Computed values

SrCa(O2)2 (C2/m); r2SCAN; electron Fröhlich parameter α_e: 4.05; electron polaron binding energy E_p: 211 meV; effective longitudinal optical phonon frequency: 48 meV
Ce1 Li2 P2 (No. 164); r2SCAN; electron Fröhlich parameter α_e: 3.14; effective longitudinal optical phonon frequency: 39 meV
BaHI (P4/nmm); r2SCAN+rVV10 and r2SCAN; electron Fröhlich parameter α_e: 2.00; electron polaron binding energy E_p: 71 meV; electron polaron effective mass: 0.70 mₑ; Frohlich coupling strength for holes: 2.44; polaron binding energy for holes: 90 meV; polaron-renormalized hole effective mass: 1.2 mₑ
Ge1 I3 Tl1 (No. 62); r2SCAN+rVV10 and r2SCAN; electron Fröhlich parameter α_e: 2.21; electron polaron binding energy E_p: 31 meV; electron polaron effective mass: 0.57 mₑ; Frohlich coupling strength for holes: 2.85; polaron binding energy for holes: 41 meV; polaron-renormalized hole effective mass: 1.1 mₑ
benitoite-type KMgP₃O₉; r2SCAN; electron Fröhlich parameter α_e: 2.63; electron polaron binding energy E_p: 178 meV; electron polaron effective mass: 0.90 mₑ; effective longitudinal optical phonon frequency: 65 meV
Sr2Ga2O5 (Pbca); r2SCAN; electron Fröhlich parameter α_e: 2.13; electron polaron binding energy E_p: 115 meV; electron polaron effective mass: 0.56 mₑ; Frohlich coupling strength for holes: 8.64; effective longitudinal optical phonon frequency: 52 meV
MgTe2O5 (Pbcn); r2SCAN; electron Fröhlich parameter α_e: 3.27; electron polaron binding energy E_p: 176 meV; electron polaron effective mass: 2.4 mₑ; Frohlich coupling strength for holes: 2.57; polaron binding energy for holes: 138 meV; polaron-renormalized hole effective mass: 1.2 mₑ
half-Heusler LiCdAs (No. 216); r2SCAN; electron Fröhlich parameter α_e: 0.151; electron polaron binding energy E_p: 4.4 meV; electron polaron effective mass: 0.042 mₑ; Frohlich coupling strength for holes: 0.455; polaron binding energy for holes: 13 meV; polaron-renormalized hole effective mass: 0.44 mₑ
B1 O3 Sb1 (No. 9); r2SCAN+rVV10 and r2SCAN; electron Fröhlich parameter α_e: 2.68; electron polaron binding energy E_p: 190 meV; electron polaron effective mass: 2.4 mₑ; Frohlich coupling strength for holes: 2.56; polaron binding energy for holes: 178 meV; polaron-renormalized hole effective mass: 2.1 mₑ
O4 S1 Te1 (No. 9); r2SCAN; electron Fröhlich parameter α_e: 3.12; electron polaron binding energy E_p: 193 meV; electron polaron effective mass: 2.2 mₑ; Frohlich coupling strength for holes: 5.65; effective longitudinal optical phonon frequency: 59 meV
orthorhombic silicon diarsenide; r2SCAN+rVV10 and r2SCAN; electron Fröhlich parameter α_e: 0.070; electron polaron binding energy E_p: 2.6 meV; Frohlich coupling strength for holes: 0.070; polaron binding energy for holes: 2.7 meV; polaron-renormalized hole effective mass: 0.44 mₑ; effective longitudinal optical phonon frequency: 38 meV
H2 K1 O3 P1 S1 (No. 8); r2SCAN; electron Fröhlich parameter α_e: 2.58; electron polaron binding energy E_p: 143 meV; electron polaron effective mass: 0.77 mₑ; effective longitudinal optical phonon frequency: 53 meV